Computed values

Formula  Method  Remark  Work of separation [J/m²]
Cmcm BaPd(010) on P63mc AlN(10-10)  r2SCAN+rVV10  this method failed a lab check: work of separation  1.18